Calculated properties

We ran DFT-r2SCAN on Mg5SeS4 (I4/mmm) (at 300 K) and found that its lattice thermal conductivity is 7.5 W/(m K), its isotopically pure lattice thermal conductivity is 7.7 W/(m K), its lattice thermal conductivity in 100 nm grains is 4.5 W/(m K), its lattice thermal diffusivity is 3.6 mm²/s, its isochoric heat capacity is 2.07 MJ/(m³ K) and its heat capacity weighted anharmonic linewidth percent of frequency is 2.1.

When In3Al (R-3m) is calculated with DFT-r2SCAN, the interband ε2 (0.5 eV) is 169, the interband ε2 (0.75 eV) is 127, the interband ε2 (1 eV) is 71, the interband ε2 (1.25 eV) is 53, the interband ε2 (1.5 eV) is 28 and the interband ε2 (2 eV) is 13.

When La3Pd4Sb4 (Immm) is calculated with DFT-r2SCAN, the formation energy is -1.09 eV/atom.

When a (0001)-oriented surface of ZnNi4O8 (R-3m) (a half-occupied layer of Zn termination above 4 O) is calculated with DFT-r2SCAN, the work function is 4.68 eV.